When orthorhombic Ta₃N₅ is calculated with MACE-MPA-0 (machine-learned potential), the unit cell volume is 413.5 Å³ and the number of atoms in the cell is 32.
We ran PET-OMat-S (machine-learned potential) on monoclinic LiSnBr₃ [No. 11] and found that its volume of the conventional unit cell is 338.4 Å³ and its number of atoms in the cell is 10.
When triclinic CuHg₂As₂O₈ [No. 2] is calculated with r2SCAN (remark: doubtful: two programs disagree under PBEsol), the cell volume V is 188.2 Å³, the number of formula units Z is 1 and the volume per atom is 14.47 Å³.
When orthorhombic Ti₃Se [No. 63] is calculated with r2SCAN, the conventional cell volume is 260.5 Å³, the number of formula units Z is 4 and the volume per atom is 16.28 Å³.